compound, symmetry, case, method, remark, result
BaMg₃C₄O₁₂, R32, "missing O atom, Wyckoff site 18f, x = 0.01, y = 0.22, z = 0.2, optimal growth conditions for forming this defect", r2SCAN with HSE06 band edges, further charges may be stable, formation energy with Fermi level at valence band top (charge +2) -2.92 eV; formation energy with Fermi level at valence band top (charge +1) -0.05 eV; formation energy with Fermi level at valence band top (charge 0) 2.20 eV; formation energy with Fermi level at valence band top (charge -1) 7.63 eV
Sc₂MgSe₄ spinel, -, "missing Mg atom, growth conditions giving the lowest defect formation energy", r2SCAN with HSE06 band edges, -, formation energy with Fermi level at valence band top (charge +4) 1.60 eV; formation energy with Fermi level at valence band top (charge +3) 1.28 eV; formation energy with Fermi level at valence band top (charge +2) 1.07 eV; formation energy with Fermi level at valence band top (charge +1) 2.29 eV; formation energy with Fermi level at valence band top (charge -2) 2.68 eV
mullite-type Al₄Bi₂O₉, -, "Bi interstitial, growth conditions giving the lowest defect formation energy", r2SCAN with HSE06 band edges, further charges may be stable, formation energy with Fermi level at valence band top (charge +3) -1.77 eV; formation energy with Fermi level at valence band top (charge +1) 3.36 eV
inverse spinel SnZn₂O₄, Imma, "substitutional Cl impurity at the O site, 8h site at (0, 0.02, 0.23), under the most favorable growth conditions for the defect", r2SCAN with HSE06 band edges, -, formation energy with Fermi level at valence band top (charge +1) -1.13 eV; formation energy with Fermi level at valence band top (charge 0) 1.66 eV